Task: estimate the r²SCAN result for CaSeF (C2/m).
Answer: unit cell volume 256.4 Å³ and number of atoms in the cell 12

Q: What does r²SCAN give for Sc4As2O (I4/mmm)?
A: The unit cell volume is 247.5 Å³ and the number of atoms in the cell is 14.

Task: estimate the GGA-PBEsol result for K2Zr2O5 (C2/m).
Answer: unit cell volume 323.8 Å³ and number of atoms in the cell 18

Q: What does r²SCAN give for Tb3Fe5O12 (Ia-3d)?
A: The unit cell volume is 1893 Å³, the number of formula units Z is 8 and the volume per atom is 11.83 Å³.

Q: What does r²SCAN give for SrCrO4 (I41/a)?
A: The unit cell volume (24 atoms) is 331.9 Å³.

Q: What does r²SCAN give for Li2MgGa (F-43m)?
A: The unit cell volume is 273.9 Å³, the number of formula units Z is 4 and the volume per atom is 17.12 Å³.

Q: What does r²SCAN give for GdHO (F-43m)?
A: The unit cell volume is 154.6 Å³ and the number of atoms in the cell is 12.

Task: estimate the MS-B86bl result for GaCuO2 (C2/m).
Answer: unit cell volume (8 atoms) 89.85 Å³ and volume per atom 11.23 Å³